{"formula": "orthorhombic Sr₄CoSbO₈", "sg": "Cmmm, no. 65", "xc": "r2SCAN+U", "shortest Co–O bond length [Å]": 1.94, "shortest Sb–O bond length [Å]": 1.96, "shortest Sr–O bond length [Å]": 2.43}
{"formula": "Ba3CaAm2O9", "sg": "P-3m1", "xc": "r2SCAN meta-GGA", "shortest Am–O bond length [Å]": 2.07, "shortest Ca–O bond length [Å]": 2.27, "shortest Ba–O bond length [Å]": 2.98}
{"formula": "cubic ZrPdAgIn", "sg": "F4̄3m, no. 216", "xc": "r2SCAN meta-GGA", "shortest Pd–In bond length [Å]": 2.88, "shortest Zr–Ag bond length [Å]": 2.88, "shortest Zr–Pd bond length [Å]": 2.88}
{"formula": "rhombohedral CePaSe₂", "sg": "R3̄m, no. 166", "xc": "r2SCAN meta-GGA", "shortest Pa–Se bond length [Å]": 2.93, "shortest Ce–Se bond length [Å]": 2.99}
{"formula": "monoclinic Fe₂Co₂Al₇", "sg": "C2/m, no. 12", "xc": "r2SCAN meta-GGA", "shortest Fe–Al bond length [Å]": 2.33, "shortest Co–Al bond length [Å]": 2.44}
{"formula": "orthorhombic Li₂SrAsH", "sg": "Cmcm, no. 63", "xc": "r2SCAN meta-GGA", "shortest Li–H bond length [Å]": 1.90, "shortest Li–As bond length [Å]": 2.58, "shortest Sr–H bond length [Å]": 2.89}
{"formula": "Ni12B5As", "sg": "Immm", "xc": "r2SCAN meta-GGA", "B–B nearest-neighbor distance [Å]": 1.79, "shortest Ni–B bond length [Å]": 1.98, "shortest Ni–As bond length [Å]": 2.38}
{"formula": "orthorhombic La₂Mg₄RhAu", "sg": "Amm2, no. 38", "xc": "r2SCAN meta-GGA", "shortest La–Rh bond length [Å]": 2.61, "shortest Mg–Rh bond length [Å]": 2.77, "shortest Mg–Au bond length [Å]": 2.81, "shortest La–Au bond length [Å]": 3.00}